DFT results

DFT (r2SCAN) predicts that Hf4RhCu [P4/mmm] has an atomic volume of 18.6 Å³ per atom. DFT (r2SCAN) predicts that BaPt4Cd [F-43m] has an atomic volume of 19.6 Å³ per atom. DFT (r2SCAN) gives the (001) surface of MgZnZrO4 [Imma] (ending in Zn over 2 O, from the bulk band edges) a surface ionisation energy of 6.31 eV. DFT (r2SCAN) predicts that W5Al2C3 [R-3m] has a mean density of states in a window of roughly ±0.2 eV centred on EF of 0.603 states/eV per atom. DFT (PBEsol) predicts that MgIn2S4 [I-42m] (using the MgIn2Se4 cell parameters) has a minimum optical phonon frequency ω_min at the Γ point (imaginary modes negative) of 75.16 cm^-1, a mean high-frequency relative permittivity of 5.287 and a polarization-averaged long-wavelength refractive index of 2.299. hybrid DFT (HSE06) predicts that As substituting for P in CaIrNiP2 [I-4m2] (1 in 10) has a mean density of states in a window of roughly ±0.4 eV centred on EF of 0.331 states/eV per atom. DFT (r2SCAN) predicts that CaGeTe2 [Fd-3m] has an atomic volume of 30.0 Å³ per atom. r2SCAN with spin–orbit coupling gives GeSi2As3 [C2/m] (remark: The undoped crystal's own electrons and holes change the coefficient by 10 μV/K or more up to 10¹⁸ per cm³ at 900 K, and the second set's often at heavier doping and lower temperature too. Those values hang on the gap, and on giving electrons and holes the same relaxation time. r2SCAN usually makes a gap too narrow. HSE06 gives these bands a gap of 1.24 eV) a Seebeck coefficient along the maximum-conductivity direction at zero doping and T = 600 K of 15 μV/K, a Seebeck coefficient along the maximum-conductivity direction at zero doping and T = 900 K of 93 μV/K, a Seebeck coefficient S of the undoped material at 600 K along the axis of second-highest conductivity of -210 μV/K, a Seebeck coefficient S of the undoped material at 900 K along the axis of second-highest conductivity of -153 μV/K, a Seebeck coefficient S of the undoped material at 600 K along the principal axis of lowest conductivity of -322 μV/K and a Seebeck coefficient S of the undoped material at 900 K along the principal axis of lowest conductivity of -348 μV/K.